Calculated properties

crystal; symmetry; theory; remark; result
WMoO₆; P4/n, #85; PET-MAD-S 1.6 (machine-learned potential); -; "cell volume V 218.7 Å³; number of formula units Z 2"
Cd₅SSe₄; I-4, #82; Stillinger-Weber (force field); -; unit cell volume (20 atoms) 541.8 Å³
Ga3O3N; Imm2; r2SCAN meta-GGA; -; conventional cell volume (Z = 4) 287.0 Å³
BiSc4IrSb4I30; P1; r2SCAN+rVV10; -; "volume of the conventional unit cell (Z = 1) 1594 Å³; volume per atom 39.86 Å³"
Cu₃Ni; Pmmm, #47; r2SCAN meta-GGA; -; "unit cell volume (Z = 1) 44.52 Å³; volume per atom 11.13 Å³"
Zn2Cd4Se3Te3; P3m1; DFT (PBEsol); -; unit cell volume (12 atoms) 349.4 Å³
SrAuIn; Pnma; r2SCAN meta-GGA; -; "unit cell volume 315.6 Å³; number of atoms in the cell 12"
Mg2SO; Cmmm; HSE06 hybrid DFT; -; "volume of the unit cell 277.6 Å³; number of formula units Z 4"
ReLi₂O₃; R-3c, #167; N12; not the ground state; unit cell volume (hexagonal axes, Z = 6) 307.1 Å³
Al₉Co₂Sr; I4₁/amd, #141; r2SCAN meta-GGA; -; "cell volume (48 atoms) 770.4 Å³; volume per atom 16.05 Å³"
polar orthorhombic zirconia; -; DFT-LDA; -; unit cell volume (12 atoms) 132.4 Å³
scheelite-type HfSiO4; I41/a; PW91; -; "conventional cell volume 237.7 Å³; number of atoms in the cell 24; volume per atom 9.904 Å³"
CsKZn2As2; P-3m1; PBEsol+D3; -; "volume of the unit cell 164.6 Å³; number of formula units Z 1"
BAs₃O₆; P-1, #2; HSE06 hybrid DFT; -; conventional cell volume (20 atoms) 383.0 Å³
klockmannite copper(II) selenide; P6₃/mmc, #194; PET-MAD-S 1.6 (machine-learned potential); -; "unit cell volume (Z = 6) 239.2 Å³; volume per atom 19.93 Å³"
lithium thiogallate; I-42d, #122; PET-OMat-S+D3(BJ) (machine-learned potential); -; "volume of the unit cell 311.7 Å³; number of formula units Z 4; volume per atom 19.48 Å³"